Computed values

Within HSE06+D3(BJ), C28H20F4N6 [P21/m] (remark: doubtful: the cell isn't fully relaxed) is found to have a unit-cell volume of 1151 Å³, a number of atoms in the cell of 116 and a volume per atom of 9.921 Å³. Al5Co2Ta [I4/mmm] was studied in r2SCAN meta-GGA, where its unit cell volume (Z = 2) equals 215.8 Å³.